- Ti2Pt2InSb in I-42d: DFT (PBEsol) unit-cell volume 467.0 Å³, number of formula units Z 4
- tetragonal intermetallic Fe₃MnNi₁₂ in P4/mmm: PET-OMat-S (machine-learned potential) unit-cell volume 177.3 Å³, number of atoms in the cell 16
- CrVO4 in Imma: r2SCAN+U unit-cell volume 242.9 Å³, number of atoms in the cell 24
- rhombohedral scandium indium oxide (ScInO₃) in R3̄: MACE-MPA-0 (machine-learned potential) unit-cell volume (hexagonal axes, 30 atoms) 379.0 Å³